Calculated properties

O3-type CrKO2, evaluated at temperature T = 300 K by r2SCAN+U => frequency below which heat is carried (50%) 144 cm-1, frequency below which heat is carried (90%) 285 cm-1
orthorhombic yttrium gallium telluride (Y3GaTe2) [Immm] by DFT-HSE06 => formation energy -1.30 eV/atom